With DFT (r2SCAN), we obtain for TiCr2Mn (F-43m, cubic) a Curie point Tc of 2000 K, a magnetic transition temperature from mean-field theory (MFT) of 2870 K and a TCW of -2640 K. With DFT (r2SCAN), we obtain for V5Cr4Ni (P4/mmm) a Curie point Tc of 1140 K, a magnetic transition temperature from mean-field theory (MFT) of 1720 K, a TCW of -2370 K and a magnon bandwidth W of 674 meV. Calculations on BiNiO3 (R3) with DFT (r2SCAN) yield a Curie point Tc of 227 K, a magnetic transition temperature from mean-field theory (MFT) of 318 K, a TCW of -322 K and a magnon bandwidth W of 92 meV. When BiNiO3 (perovskite, P-1) is measured, the Curie temperature is 290 K and the Curie-Weiss temperature is -262 K. With r²SCAN+U, we obtain for trieuropium tetrasulfide (Eu3S4) (I-43d, cubic) a Curie point Tc of 260 K, a magnetic transition temperature from mean-field theory (MFT) of 297 K, a TCW of 297 K and a magnon bandwidth W of 29 meV. In the lab, it shows a Curie temperature of 3.8 K and a Curie-Weiss temperature of 15 K (magnetic susceptibility).